Simulation summary

* BaZn2Al6 [P4/mmm, #123]: r2SCAN width of the photon-energy range with hyperbolic dispersion 0.00 eV, average interband contribution to Im(ε) in the 800–2500 nm range 53
* MoIr2Zn2 [Cmmm, #65]: r2SCAN width of the photon-energy range with hyperbolic dispersion 0.00 eV, average interband contribution to Im(ε) in the 800–2500 nm range 36